Simulation summary

CaGeVO5 (space group C2/c) / r2SCAN+U / ΔE_hull 13 meV/atom / density 4.28 g/cm^3
Al₄CoZnO₈ (space group F4̄3m) / r2SCAN+U / VB1–VB2 splitting in the spin channel of the VBM 0.02 eV
Al₄Au₃Eu₂Si₂ (space group Cmmm) / r2SCAN / aluminum 3p occupation number per atom 2.2 / centre of gravity of the occupied Al 3p states with respect to the Fermi energy -3.68 eV / silicon 3p occupation number per atom 2.9 / centre of gravity of the occupied Si 3p states with respect to the Fermi energy -3.15 eV
beta-Fe₂O₅P (space group I4₁/amd) / r2SCAN+U / calculated smallest direct gap 0.52 eV
La7GaBi2N2 (space group I4/mmm) / r2SCAN+rVV10 / reflectivity at 450 nm 38 % / reflectivity at 550 nm 35 % / reflectivity at 633 nm 41 % / reflectivity at 650 nm 43 %
CdHg₂MgSe₄ (space group I4̄2m), p-type transport / r2SCAN+SOC (remark: The undoped crystal's own electrons and holes change the coefficient by 10 μV/K or more up to 10¹⁸ per cm³ at 600 K and up to 10¹⁹ at 900 K, and the second set's often at heavier doping and lower temperature too. Those values, of which some even have their sign reversed, hang on the gap, and on giving electrons and holes the same relaxation time. r2SCAN usually makes a gap too narrow. HSE06 gives these bands a gap of 1.03 eV) / 300 K Seebeck coefficient when doped to 1e+18 carriers per cubic centimeter 514 μV/K / 300 K Seebeck coefficient when doped to 1e+19 carriers per cubic centimeter 320 μV/K / 300 K Seebeck coefficient when doped to 1e+20 carriers per cubic centimeter 149 μV/K / 300 K Seebeck coefficient when doped to 1e+21 carriers per cubic centimeter 54 μV/K
C₆H₄BCl₃N₂Se (space group C2/m), at 3 GPa / PET-OMAD-S+D3(BJ) (machine-learned potential) (remark: without LO-TO splitting) / top zone-centre optical mode 3187 cm-1
tetragonal rubidium hexabromotellurate (space group I4/m) / r2SCAN and r2SCAN+rVV10 / highest LO frequency of the IR-active modes 224 cm-1
Mn₂CaP₂ (space group P3̄m1) / r2SCAN / electron DOS effective mass 1.6 m0 / N_c at 300 K 4.9e+19 cm⁻³ / splitting between the lowest CB and the next like-spin CB 0.18 eV / effective mass of holes 1.5 m0 / hole DOS mass m_dh 1.7 m0 / effective density of states in the valence band at 300 K 5.5e+19 cm⁻³
Sc4ZrNi5 (space group P4/mmm) / r2SCAN / electric field gradient (EFG) V_zz at zirconium nuclei 0.91 ×10²¹ V/m² / η_Q(Zr) 0.00 / Zr quadrupolar coupling magnitude 3.88 MHz / highest nuclear quadrupole resonance frequency of zirconium 1.17 MHz
Y4SnAsS2 (space group Imma) / r2SCAN / CIELAB lightness L* 64 / CIE a* 1 / CIELAB b* (+ yellow, − blue) -2 / colour coordinate C* (CIELAB) 2
Ag4ZnGa (space group Pmm2) / r2SCAN / electric field gradient (EFG) V_zz at zinc nuclei 3.02 ×10²¹ V/m² / η_Q(Zn) 0.15 / Zn quadrupolar coupling magnitude 8.91 MHz / highest nuclear quadrupole resonance frequency of zinc 2.66 MHz / electric field gradient (EFG) V_zz at gallium nuclei 4.37 ×10²¹ V/m² / η_Q(Ga) 0.23
In2AlF5 (space group C2/c) / r2SCAN+rVV10 / bulk elastic modulus 26 GPa
NiOsSc₂ (space group P4/mmm) / HSEsol / volume per atom 16 Å³/atom
Cd3ZnO4 (space group Pm), +5.4% shear strain between [001] and [010] / SOGGA11 (remark: without LO-TO splitting) / top zone-centre optical mode 453 cm-1
(202̄1)-oriented Al₅BO₅ surface (space group P3) / r2SCAN (remark: may be polar) / surface energy σ 1.6 J m⁻²
Sc₄SnTe₇ (space group P3̄m1) / vdW-DF2 (remark: without LO-TO splitting) / top zone-centre optical mode 218 cm-1
Au₃Sr₂Ba₂ (space group I2₁3) / r2SCAN / reflectivity at 450 nm 58 % / reflectivity at 550 nm 68 % / reflectivity at 633 nm 71 % / reflectivity at 650 nm 71 %
Nb5Mo (space group Cmmm) / optB88-vdW / N(E) within ~0.2 eV of E_F 1.291 states/eV per atom
Fe₁₅Cr₂Sm₂ (space group R3̄m) / r2SCAN / total magnetization excluding 4f moments 36.17 μB per formula unit / magnetisation excluding the 4f contribution 1.59 T / P(E_F) in % without 4f magnetic moments -35
InAu₃Ba₃ (space group C2/m) / r2SCAN / DOS at the Fermi level (SOC included) 0.61 per eV per atom
Al₃Sc(111) on top of Ta₂Si(101) / r2SCAN+rVV10 / work of separation (WoS) 3.28 J m⁻² / work of adhesion W_ad (at most 2γ_metal) 3.00 J m⁻² / wetting angle θ 0 deg / equilibrium interfacial distance d_0 1.98 Å
PtCoSc₂ (space group P4/mmm) / r2SCAN+SOC / m_orb(Co) for M ∥ c 0.038 μ_B / m_orb(Pt) for M ∥ c 0.031 μ_B / Co orbital magnetic moment (spin quantization axis along a) 0.044 μ_B / Pt orbital magnetic moment (spin quantization axis along a) 0.023 μ_B
PbSnAg₂Te₄ (space group Fmm2) / PET-OMat-S (machine-learned potential) / volume per atom 37 Å³/atom